Formula  Symmetry  Theory  Remark  Net moment per formula unit [μB]
Co2FeB  Pnma, orthorhombic  HISS  doubtful: the cells may be in different spin or electronic states, so their differences needn't come from the stated change  6.00
Na4FeO3  C2/m  r²SCAN  -  0.00